Computed values

CuNiMg4La2 (space group #38) by r2SCAN -> elastic constant (C11) 72.4 GPa, elastic constant (C12) 45.7 GPa, elastic constant (C13) 29.1 GPa, elastic constant (C22) 69.2 GPa, elastic constant (C23) 36.3 GPa, elastic constant (C33) 92.4 GPa
K(H2SO4)(HSO4) (space group P21/c) by r2SCAN -> elastic constant (C11) 24.9 GPa, elastic constant (C12) 11.7 GPa, elastic constant (C13) 9.2 GPa, elastic constant (C22) 30.8 GPa, elastic constant (C23) 12.5 GPa, elastic constant (C33) 27.2 GPa
BiGa2Zr5 (space group #140) by r2SCAN -> elastic constant (C11) 207 GPa, elastic constant (C12) 72.3 GPa, elastic constant (C13) 74.4 GPa, elastic constant (C33) 170 GPa, elastic constant (C44) 61.2 GPa, elastic constant (C66) 67.8 GPa
V3Cd4KO12 (space group #9) by r2SCAN -> elastic constant (C46) 5.0 GPa
Gd3BO3S3 (space group #2) by r2SCAN -> elastic constant (C44) 47.1 GPa, elastic constant (C55) 54.4 GPa, elastic constant (C66) 46.5 GPa, elastic constant (C14) -3.2 GPa, elastic constant (C15) 9.2 GPa, elastic constant (C16) 2.4 GPa
CsBr3 (space group #62) by r2SCAN+rVV10 -> elastic constant (C44) 2.3 GPa, elastic constant (C55) 5.3 GPa, elastic constant (C66) 4.4 GPa
Cr2Ti2C3 (space group #12) by r2SCAN -> elastic constant (C46) -14.7 GPa
TiHf5N5 (space group #12) by r2SCAN -> elastic constant (C44) 130 GPa, elastic constant (C55) 150 GPa, elastic constant (C66) 126 GPa, elastic constant (C15) -1.5 GPa, elastic constant (C25) 1.6 GPa, elastic constant (C35) 4.2 GPa
ICl3 (space group P-1) by r2SCAN+rVV10 -> elastic constant (C11) 23.4 GPa, elastic constant (C12) 9.2 GPa, elastic constant (C13) 9.1 GPa, elastic constant (C22) 17.4 GPa, elastic constant (C23) 7.3 GPa, elastic constant (C33) 26.5 GPa
RhMg2B6 (space group #55) by r2SCAN -> elastic constant (C11) 478 GPa, elastic constant (C12) 96.9 GPa, elastic constant (C13) 65.1 GPa, elastic constant (C22) 453 GPa, elastic constant (C23) 63.7 GPa, elastic constant (C33) 370 GPa
FeDyGe2O7 (space group #12) by r2SCAN+U (remark: elastically unstable) -> elastic constant (C11) 256 GPa, elastic constant (C12) 113 GPa, elastic constant (C13) 96.1 GPa, elastic constant (C22) 140 GPa, elastic constant (C23) 68.8 GPa, elastic constant (C33) 200 GPa
AgYS2 (space group #62) by r2SCAN -> elastic constant (C11) 88.2 GPa, elastic constant (C12) 42.8 GPa, elastic constant (C13) 44.4 GPa, elastic constant (C22) 104 GPa, elastic constant (C23) 42.3 GPa, elastic constant (C33) 95.4 GPa
LiC2O2 (space group #12) by r2SCAN -> elastic constant (C46) 10.1 GPa
Ti3FeSr6O14 (space group #99) by r2SCAN+U -> elastic constant (C11) 278 GPa, elastic constant (C12) 81.2 GPa, elastic constant (C13) 91.9 GPa, elastic constant (C33) 264 GPa, elastic constant (C44) 81.5 GPa, elastic constant (C66) 99.6 GPa
Ru2CoBa3O9 (space group #63) by r2SCAN+U -> elastic constant (C11) 201 GPa, elastic constant (C12) 80.8 GPa, elastic constant (C13) 70.0 GPa, elastic constant (C22) 208 GPa, elastic constant (C23) 69.3 GPa, elastic constant (C33) 220 GPa
ordered ScGa1.5Al0.5 (space group #69) by r2SCAN -> elastic constant (C11) 114 GPa, elastic constant (C12) 58.4 GPa, elastic constant (C13) 60.2 GPa, elastic constant (C22) 175 GPa, elastic constant (C23) 58.3 GPa, elastic constant (C33) 185 GPa
Mo3WTe4Se4 (space group #156) by r2SCAN+rVV10 and r2SCAN -> elastic constant (C11) 161 GPa, elastic constant (C12) 37.1 GPa, elastic constant (C13) 11.4 GPa, elastic constant (C33) 45.9 GPa, elastic constant (C44) 16.6 GPa, elastic constant (C14) 0.0 GPa
InCa11Sb9 (space group #45) by r2SCAN+rVV10 -> elastic constant (C11) 82.2 GPa, elastic constant (C12) 25.6 GPa, elastic constant (C13) 21.0 GPa, elastic constant (C22) 62.2 GPa, elastic constant (C23) 26.8 GPa, elastic constant (C33) 80.8 GPa
ordered ScIn0.8Al0.2 (space group #123) by r2SCAN -> elastic constant (C11) 107 GPa, elastic constant (C12) 55.4 GPa, elastic constant (C13) 56.3 GPa, elastic constant (C33) 117 GPa, elastic constant (C44) 65.2 GPa, elastic constant (C66) 54.1 GPa
PrKGeSe4 (space group #4) by r2SCAN+rVV10 -> elastic constant (C46) 0.2 GPa
Ru6Zr5Mg (space group #71) by r2SCAN -> elastic constant (C11) 295 GPa, elastic constant (C12) 105 GPa, elastic constant (C13) 152 GPa, elastic constant (C22) 339 GPa, elastic constant (C23) 111 GPa, elastic constant (C33) 295 GPa
CrLi5I8 (space group #65) by r2SCAN+U+rVV10 -> elastic constant (C11) 32.7 GPa, elastic constant (C12) 11.9 GPa, elastic constant (C13) 9.5 GPa, elastic constant (C22) 36.3 GPa, elastic constant (C23) 11.2 GPa, elastic constant (C33) 40.2 GPa
Y2Ni2Zn (space group C2/c) by r2SCAN -> elastic constant (C46) 3.2 GPa
CuPd3Ca2Ge4 (space group #115) by r2SCAN -> elastic constant (C11) 135 GPa, elastic constant (C12) 54.4 GPa, elastic constant (C13) 92.7 GPa, elastic constant (C33) 135 GPa, elastic constant (C44) 30.1 GPa, elastic constant (C66) 20.3 GPa
AgPtPdFe (space group #99) by r2SCAN -> elastic constant (C11) 230 GPa, elastic constant (C12) 103 GPa, elastic constant (C13) 150 GPa, elastic constant (C33) 195 GPa, elastic constant (C44) 74.6 GPa, elastic constant (C66) 50.2 GPa
cuspidine-type Ga2Gd4O9 by r2SCAN -> elastic constant (C46) 2.8 GPa
AuAg2Ba2 (space group #38) by r2SCAN -> elastic constant (C44) 2.1 GPa, elastic constant (C55) 4.5 GPa, elastic constant (C66) 21.9 GPa
NiFe4 (space group #87) by r2SCAN -> elastic constant (C11) 290 GPa, elastic constant (C12) 104 GPa, elastic constant (C13) 167 GPa, elastic constant (C33) 214 GPa, elastic constant (C44) 120 GPa, elastic constant (C66) 86.2 GPa
L12-ordered Pt3Cr by r2SCAN -> elastic constant (C11) 332 GPa, elastic constant (C12) 189 GPa, elastic constant (C44) 105 GPa
Al3FeSr2O8 (space group #4) by r2SCAN+U and HSE06 -> elastic constant (C44) 47.6 GPa, elastic constant (C55) 54.1 GPa, elastic constant (C66) 36.7 GPa, elastic constant (C15) 6.5 GPa, elastic constant (C25) -2.6 GPa, elastic constant (C35) 0.7 GPa
IrNiY3 (space group #12) by r2SCAN -> elastic constant (C44) 30.4 GPa, elastic constant (C55) 18.6 GPa, elastic constant (C66) 26.4 GPa, elastic constant (C15) 12.8 GPa, elastic constant (C25) 6.8 GPa, elastic constant (C35) -5.8 GPa
BiNi2InO6 (space group R3) by r2SCAN+U and HSE06 -> elastic constant (C11) 283 GPa, elastic constant (C12) 136 GPa, elastic constant (C13) 113 GPa, elastic constant (C33) 219 GPa, elastic constant (C44) 79.6 GPa, elastic constant (C14) -1.0 GPa